{"compound": "Fm-3m AgBr(100)/P2_1/c Ca3WO6(001)", "method": "r²SCAN+rVV10", "work of separation [J/m²]": 1.00, "shortest distance across [Å]": 2.22, "interface dipole [eV]": 1.73}
{"compound": "Ti2Ni2SnSb", "space_group": "I-42d", "method": "r2SCAN", "resistivity times mean free path along worst axis [×10⁻¹⁶ Ω m²]": 20.3}
{"compound": "Sc4AuCBi", "space_group": "Cmcm", "method": "r2SCAN", "mean interband ε2 from 800 to 2500 nm": 23}
{"compound": "Sc2InAl2N5", "space_group": "R-3m", "system": "at 8 GPa", "method": "PBEsol", "volume [Å³ per atom]": 10.0}